Simulation summary

According to PBEsol+DMFT, a 2D form of hexagonal Ni<sub>3</sub>GaTe<sub>2</sub> in #194 (2 monolayers) has an electronic heat capacity coefficient of 10.410 mJ/(mol K²). At the r2SCAN level, MgZr2Ni in P4mm shows a formation energy relative to the convex hull of 100 meV per atom, a cohesive energy of the solid of 4.58 eV/atom, an electronic density of states at the Fermi level N(E<sub>F</sub>) of 0.68 per eV per atom, a Sommerfeld parameter γ from the bare DOS at E<sub>F</sub> of 6.40 mJ/(mol K²) and a crystallographic density D<sub>x</sub> of 5.73 g cm⁻³. According to r2SCAN, hexagonal NbPdS<sub>2</sub> in #194 has a formation energy relative to the convex hull of 50 meV per atom, a cohesive energy of the solid of 5.03 eV/atom, an electronic density of states at the Fermi level N(E<sub>F</sub>) of 0.45 per eV per atom, a Sommerfeld parameter γ from the bare DOS at E<sub>F</sub> of 4.28 mJ/(mol K²) and a crystallographic density D<sub>x</sub> of 6.09 g cm⁻³. According to PBEsol+DMFT, the (100) surface of Ir2CoNi in I-4m2 (3.6 Å film) has an electronic heat capacity coefficient of 46.96 mJ/(mol K²).